With r2SCAN+rVV10, we obtain for 1T-CrTe$_{2}$ a density of states at the Fermi level of 0.43 per eV per atom.
With r2SCAN, we obtain for AuFeZr$_{3}$ [Fmmm, orthorhombic] a mean Bader basin volume V$_{Bader}$ of Zr of 16.9 Å³, a mean Bader basin volume V$_{Bader}$ of Fe of 20.1 Å³ and a mean Bader basin volume V$_{Bader}$ of Au of 28.2 Å³.
With PBEsol+U, we obtain for Ca2TiSnO6 [Fm-3m] a theoretical electronic band gap of 3.41 eV.
With r2SCAN, we obtain for PtZr$_{4}$ [I4/m, tetragonal] an ε′(633 nm) of -7.3 and an ε$_{2}$ at 633 nm of 21.
Calculations on BaAcF5 [C2/c] with r2SCAN yield a formation energy from the elements of -4.35 eV per atom.
With G0W0@r2SCAN, with the vacuum from r2SCAN, we obtain for the (010) surface of RbInW2O8 [C2/c] a surface ionization energy (G0W0) of 8.43 eV and a surface electron affinity from one-shot GW of 3.25 eV.
Calculations on Sr$_{2}$O$_{3}$H$_{2}$ [P-3m1, trigonal] with r2SCAN+rVV10 yield a conduction-band effective mass of 0.49 m_0.
Calculations on Zr$_{4}$Sn$_{3}$HfC$_{2}$ [Fmmm, orthorhombic] with r2SCAN yield a density of 7.702 g/cm^3, a mean NN distance of 2.440 angstrom, an a of 8.663 angstrom, a unit cell dimension b of 8.948 angstrom, a c lattice constant of 10.27 angstrom and an average distance from the C site to its 6 nearest neighbors of 2.324 angstrom.
Calculations on SrSiN2 [P21/c] (at 600 K) with r2SCAN yield a median heat-carrier speed in the least thermally conductive direction of 2.0 km s⁻¹ and a median phonon scattering time for heat-carrying modes in the direction of poorest heat conduction of 2.5 ps.
Calculations on InBiSr$_{2}$S$_{5}$ [Cmc2$_{1}$, orthorhombic] with r2SCAN+rVV10 and r2SCAN yield a maximum e$_{33}$ over all directions of 0.53 C/m2, a largest longitudinal piezoelectric modulus d of 6.0 pC/N, a highest piezoelectric d constant for shear deformation of 15.6 pC/N, a magnitude of the piezoelectric charge constant under hydrostatic pressure of 3.9 pC/N, a max. longitudinal piezo voltage constant g of 30.3 mV m/N and a maximum thickness-mode electromechanical coupling coefficient k_t² of 1.0 %.
With r2SCANh, we obtain for TaCu3Po4 [P-43m] a theoretical electronic band gap of 1.53 eV.
With HSE06, we obtain for RhHgLi$_{2}$F$_{8}$ [Cmmm, orthorhombic] a theoretical electronic band gap of 2.03 eV.
Calculations on ULa$_{3}$Rb$_{3}$S$_{8}$ [R-3m, rhombohedral] with r2SCAN+rVV10 yield a N$_{v}$ at 300 K of 8.4e+19 cm⁻³, an energy separation to the next valence band of the same spin of 0.30 eV and an absolute VBM↑–VBM↓ separation of 1.70 eV.
With r2SCAN, we obtain for Ca$_{3}$CTe [C2/m, monoclinic] a net magnetization of 0.00 μB per atom.
With r2SCAN+U, we obtain for CoAs2Te2O10 [P-1] a conduction-band effective mass of 0.91 m_0.
With r2SCAN+rVV10, we obtain for the (101) facet of Hg$_{2}$GeSe$_{4}$ [I-4, tetragonal] (remark: may be polar) a surface energy σ of 0.50 J/m^2.